DFT (r2SCAN) gives AgCu₂P₇Sn (P2₁/m, no. 11) a unit-cell volume of 404.1 Å³ and a number of formula units Z of 2. SevenNet-l3i5 (machine-learned potential) gives Ba₂Cd₂Cu₂Te₅ (P1̄, no. 2) a unit-cell volume of 356.7 Å³, a number of formula units Z of 1 and a volume per atom of 32.43 Å³. DFT (r2SCAN) predicts that Ag₂GeHgS₂Te₂ (C2, no. 5) has a unit-cell volume (16 atoms) of 439.8 Å³ and a volume per atom of 27.49 Å³. r2SCAN+rVV10 predicts that CrMnTe₃Zn (I4mm, no. 107) has a unit-cell volume of 282.4 Å³ and a number of formula units Z of 2. hybrid DFT (HSE06) predicts that NaLiCoS2 (P3m1) has a unit-cell volume (Z = 1) of 90.95 Å³. BEEF-vdW gives C₄Ge₂Si₃Sn₃ (Pmm2, no. 25) a unit-cell volume (12 atoms) of 202.3 Å³. DFT (r2SCAN) gives fcc elemental iron (remark: not the ground state; doubtful) a unit-cell volume of 48.59 Å³, a number of atoms in the cell of 4 and a volume per atom of 12.15 Å³. RPBE gives diphosphorus pentaselenide (P₂Se₅) (P2₁/c, no. 14) (remark: it relaxed far from the starting structure) a unit-cell volume (28 atoms) of 1462 Å³ and a volume per atom of 52.23 Å³. r2SCAN+SOC predicts that Ru₃W₅ (P4̄m2, no. 115) has a unit-cell volume (8 atoms) of 121.4 Å³. r2SCAN+rVV10 predicts that K3TlPo2 (Ibam) has a unit-cell volume of 992.4 Å³ and a number of formula units Z of 4. hybrid DFT (HSE06) predicts that M-type LuTaO4 (C2/c) has a unit-cell volume of 286.9 Å³ and a number of atoms in the cell of 24. PET-OMat-S (machine-learned potential) gives Co₆FePt (P4/mmm, no. 123) a unit-cell volume (8 atoms) of 92.91 Å³. DFT (r2SCAN) gives SrCaO2 (P-3m1) a unit-cell volume of 122.4 Å³ and a number of atoms in the cell of 8. DFT (r2SCAN) gives BaSr2S3 (P-3m1) a unit-cell volume (Z = 1) of 176.2 Å³ and a volume per atom of 29.37 Å³. DFT (r2SCAN) predicts that Ag4AuF (P4/mmm) has a unit-cell volume (6 atoms) of 95.64 Å³. hybrid DFT (HSE06) predicts that Br₆CsI₃Rb₂ (C2/m, no. 12) has a unit-cell volume of 978.0 Å³ and a number of formula units Z of 2. DFT (r2SCAN) predicts that HfZr2NiRu2 (I4mm) has a unit-cell volume (24 atoms) of 405.5 Å³ and a volume per atom of 16.90 Å³. PET-OMAD-S (machine-learned potential) gives Ga5AlP6 (Cm) a unit-cell volume (Z = 2) of 484.0 Å³ and a volume per atom of 20.17 Å³. PET-MAD-S 1.6 (machine-learned potential) gives V8Hg (I4/mmm) a unit-cell volume (18 atoms) of 254.3 Å³. PET-MAD-S 1.6 (machine-learned potential) predicts that AuIr₂LuMg₃Y₂ (Amm2, no. 38) has a unit-cell volume of 371.2 Å³ and a number of atoms in the cell of 18. DFT (r2SCAN) gives CuGaTi (Imma, no. 74) a unit-cell volume (Z = 4) of 170.9 Å³ and a volume per atom of 14.24 Å³. PET-OMAD-S (machine-learned potential) predicts that stannite Cu₂HgSiTe₄ has a unit-cell volume of 440.2 Å³, a number of formula units Z of 2 and a volume per atom of 27.52 Å³. hybrid DFT (HSE06) gives MgGeAs2 (I-42d) a unit-cell volume of 393.8 Å³ and a number of atoms in the cell of 16. PBE+rVV10L predicts that δ-hafnium(III) nitride has a unit-cell volume (Z = 4) of 92.68 Å³ and a volume per atom of 11.58 Å³. BEEF-vdW gives AlBa₂Cd₂GaZn₄ (Amm2, no. 38) a unit-cell volume of 502.5 Å³, a number of atoms in the cell of 20 and a volume per atom of 25.12 Å³. DFT (r2SCAN) gives orthorhombic niobium oxide phosphate a unit-cell volume of 409.6 Å³, a number of formula units Z of 4 and a volume per atom of 14.63 Å³. DFT-PBEsol predicts that NbTi (Pmmn, no. 59) has a unit-cell volume (Z = 4) of 135.8 Å³. DFT (r2SCAN) predicts that CaCO3 (P21/c) has a unit-cell volume of 195.0 Å³ and a number of atoms in the cell of 20. MACE-MPA-0 (machine-learned potential) gives KO₄Se (P1̄, no. 2) a unit-cell volume (Z = 2) of 220.5 Å³ and a volume per atom of 18.38 Å³. DFT (r2SCAN) gives Ce₂LaPd₄Si₄ (Immm, no. 71) a unit-cell volume of 442.0 Å³, a number of formula units Z of 2 and a volume per atom of 20.09 Å³. DFT (LDA) predicts that scheelite-type strontium molybdate(VI) has a unit-cell volume of 328.0 Å³, a number of formula units Z of 4 and a volume per atom of 13.67 Å³. HSE12s gives N₄TaTi₇ (P3m1, no. 156) a unit-cell volume (12 atoms) of 146.4 Å³.